[TM] rhombohedral AgInSeTe in R3m, #160, under biaxial strain of -2.4% in the (0001) plane: atomic volume = 30.1 Å3/atom
[r2SCAN+U] monoclinic potassium cerium plutonium oxide (K2CePuO4) in P2/m, #10: magnitude of the Ce spin magnetic moment with spin-orbit coupling = 0.94 μ_B, magnitude of the Pu spin magnetic moment with spin-orbit coupling = 4.23 μ_B, total m_s (with SOC) = 5.85 μB per formula unit
[r2SCAN+rVV10] Ba3AlAs3 in Cmce: ⟨V_Bader⟩(Ba) = 29.9 Å^3, ⟨V_Bader⟩(Al) = 7.7 Å^3, ⟨V_Bader⟩(As) = 43.2 Å^3
[r2SCAN+rVV10] CsCl-type TmTl(100) on top of cubic lithium iodide (100): minimum interfacial distance = 3.07 Å, interfacial dipole = 1.38 eV